r²SCAN+rVV10 gives tetragonal BaAgTe2S4 in I-42m, tetragonal an energy above hull of 84 meV/atom, a cohesive energy of 3.46 eV/atom, a states at Fermi level of 0.27 per eV per atom, an unenhanced Sommerfeld coefficient of 5.12 mJ/(mol K²), a density of 5.22 g/cm³ and a formation energy with spin-orbit coupling of -0.623 eV/atom.
r²SCAN gives orthorhombic ZrIrGe2 in Immm, orthorhombic an energy above hull of 74 meV/atom, a cohesive energy of 5.80 eV/atom, a states at Fermi level of 0.32 per eV per atom, an unenhanced Sommerfeld coefficient of 3.04 mJ/(mol K²), a density of 10.04 g/cm³ and a formation energy with spin-orbit coupling of -0.645 eV/atom.
PBEsol+DMFT gives beta-TiBr3 (at 1 GPa) an electronic heat capacity coefficient γ of 14.496 mJ/(mol K²).
r²SCAN predicts that monoclinic ScHf3V8 in Cm, monoclinic has an energy above hull of 66 meV/atom, a cohesive energy of 4.98 eV/atom, a states at Fermi level of 1.15 per eV per atom, an unenhanced Sommerfeld coefficient of 32.4 mJ/(mol K²), a density of 8.03 g/cm³ and a formation energy with spin-orbit coupling of 0.061 eV/atom.
r²SCAN, quasi-harmonic to first order, at constant pressure, with the electrons' part, if any gives Gd6C3Cl5 in C2/m a heat capacity at constant pressure at 300 K by r2SCAN of 323 J/(mol K).
r²SCAN predicts that cubic MgNbFe4 in F-43m, cubic has an energy above hull of 41 meV/atom, a cohesive energy of 4.44 eV/atom, a states at Fermi level of 0.33 per eV per atom, an unenhanced Sommerfeld coefficient of 4.62 mJ/(mol K²) and a density of 6.98 g/cm³.
PBEsol+DMFT gives TiNb2N3 in Cm an electronic heat capacity coefficient γ of 10.146 mJ/(mol K²).
r²SCAN predicts that tetragonal Y2Cu in I4/mmm, tetragonal has an energy above hull of 49 meV/atom, a cohesive energy of 4.16 eV/atom, a states at Fermi level of 1.09 per eV per atom, an unenhanced Sommerfeld coefficient of 7.71 mJ/(mol K²) and a density of 5.25 g/cm³.
r²SCAN predicts that orthorhombic YAgAu in Cmcm, orthorhombic has an energy above hull of 0.0 meV/atom, a cohesive energy of 4.12 eV/atom, a states at Fermi level of 0.36 per eV per atom, an unenhanced Sommerfeld coefficient of 2.58 mJ/(mol K²), a density of 10.36 g/cm³ and a formation energy with spin-orbit coupling of -0.663 eV/atom.
r²SCAN+rVV10 predicts that orthorhombic YbUTe4 in Imm2, orthorhombic has an energy above hull of 28 meV/atom, a cohesive energy of 4.20 eV/atom, a states at Fermi level of 0.88 per eV per atom, an unenhanced Sommerfeld coefficient of 12.48 mJ/(mol K²), a density of 8.39 g/cm³ and a formation energy with spin-orbit coupling of -1.159 eV/atom.
r²SCAN+DMFT at 600 K with a fixed double counting gives tetragonal MgCrSi in P4/nmm, tetragonal (double counting: fixed, bands: r2scan, kelvin: 600) a magnetic ions' share of the states at the poorer edge of the gap by DMFT, taken as 0 if there is no gap or a wide band sets it of 0.00 % and an electronic heat capacity coefficient by DMFT of 12.9 mJ/(mol K²).
r²SCAN predicts that orthorhombic RbPd2F5 in Imma, orthorhombic has a vibrational entropy (50 K) of 36.0 J/(mol K), a vibrational entropy (100 K) of 91.2 J/(mol K), a vibrational entropy (200 K) of 181.6 J/(mol K), a vibrational entropy (298 K) of 247.2 J/(mol K), a vibrational entropy (600 K) of 376.8 J/(mol K) and a vibrational entropy (1000 K) of 476.8 J/(mol K).
r²SCAN+rVV10 gives tetragonal BaCuBiAs in P4/nmm, tetragonal an energy above hull of 38 meV/atom, a cohesive energy of 3.66 eV/atom, a states at Fermi level of 0.51 per eV per atom, an unenhanced Sommerfeld coefficient of 4.76 mJ/(mol K²), a density of 7.39 g/cm³ and a formation energy with spin-orbit coupling of -0.671 eV/atom.
r²SCAN predicts that hexagonal InAlO3 in P63/mmc, hexagonal has an isochoric heat capacity (50 K) of 9.0 J/(mol K), an isochoric heat capacity (100 K) of 27.0 J/(mol K), an isochoric heat capacity (200 K) of 66.0 J/(mol K), an isochoric heat capacity (298 K) of 89.5 J/(mol K), an isochoric heat capacity (600 K) of 114.0 J/(mol K) and an isochoric heat capacity (1000 K) of 120.5 J/(mol K).
r²SCAN predicts that Bi2CuO4 in I4cm has an isochoric heat capacity (50 K) of 36.4 J/(mol K), an isochoric heat capacity (100 K) of 70.7 J/(mol K), an isochoric heat capacity (200 K) of 118.3 J/(mol K), an isochoric heat capacity (298 K) of 142.8 J/(mol K), an isochoric heat capacity (600 K) of 165.2 J/(mol K) and an isochoric heat capacity (1000 K) of 170.8 J/(mol K).
r²SCAN predicts that orthorhombic Ba2MgAg in Cmcm, orthorhombic has an energy above hull of 41 meV/atom, a cohesive energy of 2.29 eV/atom, a states at Fermi level of 1.02 per eV per atom, an unenhanced Sommerfeld coefficient of 9.56 mJ/(mol K²) and a density of 4.59 g/cm³.